DFT results

Formula	Symmetry	Case	Functional	Remark	Result
Fe7TaO12	#1	gap: HSE06	Meep, on r2SCAN with the gap of HSE06	-	mask's difference in best focus between two pitches 7.8 nm; contrast of the mask's dense lines 99.8 %
Sr4Te3	#166	gap: HSE06	an index that was given by hand	with an index that was given by hand	mask's difference in best focus between two pitches 11.6 nm; thickness for an optical density of 3 at 193 nm 66 nm; contrast of the mask's dense lines 94.2 %; film's refractive index n at 193 nm 1.15; film's extinction coefficient k at 193 nm 1.69
Ti3Co4Cu	#166	gap: HSE06	Meep, on r2SCAN	-	mask's difference in best focus between two pitches 14.1 nm; contrast of the mask's dense lines 92.0 %
SrCu4As2	#166	gap: HSE06	Meep, on r2SCAN+rVV10	-	mask's difference in best focus between two pitches 5.6 nm; contrast of the mask's dense lines 96.0 %